Computed values

BiNiO(AsO4) (No. 2) / r2SCAN+U / lattice vibrational entropy at 50 K 14.4 J/(mol K) / lattice vibrational entropy at 100 K 46.4 J/(mol K) / lattice vibrational entropy at 200 K 112.8 J/(mol K) / lattice vibrational entropy at 298 K 167.2 J/(mol K) / lattice vibrational entropy at 600 K 286.4 J/(mol K) / lattice vibrational entropy at 1000 K 382.4 J/(mol K)